First-principles data

At the PBEsol+DMFT at 600 K with a fixed double counting, paramagnetic level, NiVO3 (space group P-1) (double counting: fixed, kelvin: 600) shows a largest PM-state long-lived site magnetic moment along one axis calculated with DMFT of 1.7 μ_B and a largest equal-time local moment ⟨m_z²⟩^(1/2) from dynamical mean-field theory (DMFT) of 1.80 μ_B.

At the PBEsol+DMFT at 600 K with a fixed double counting, paramagnetic level, FeI2 (space group C2/m) (double counting: fixed, kelvin: 600) shows a largest PM-state long-lived site magnetic moment along one axis calculated with DMFT of 3.5 μ_B and a largest equal-time local moment ⟨m_z²⟩^(1/2) from dynamical mean-field theory (DMFT) of 3.57 μ_B.

At the PBEsol+DMFT at 600 K, paramagnetic level, CrAl3O6 (space group R3) (double counting: following, kelvin: 600) shows a largest PM-state long-lived site magnetic moment along one axis calculated with DMFT of 2.9 μ_B and a largest equal-time local moment ⟨m_z²⟩^(1/2) from dynamical mean-field theory (DMFT) of 3.08 μ_B.

According to PBEsol+DMFT at 600 K with U = 5.8 eV, paramagnetic, dolomite-type LuCrB2O6 (u: 5.8, double counting: following, kelvin: 600) has a largest PM-state long-lived site magnetic moment along one axis calculated with DMFT of 3.0 μ_B and a largest equal-time local moment ⟨m_z²⟩^(1/2) from dynamical mean-field theory (DMFT) of 3.10 μ_B.